First-principles data

AlCsS₂ (C2/c) by derived from HSE06, and from the study of self-trapping (r2SCAN, with the carrier's self-interaction removed), with any spin-orbit correction => computed band gap, with any spin-orbit shift, less the depth of the self-trapped hole's level 3.52 eV
GeK₁₂S₁₂Zn₅ (P1) by derived from HSE06, and from the study of self-trapping (r2SCAN, with the carrier's self-interaction removed), with any spin-orbit correction => computed band gap, with any spin-orbit shift, less the depth of the self-trapped hole's level 0.71 eV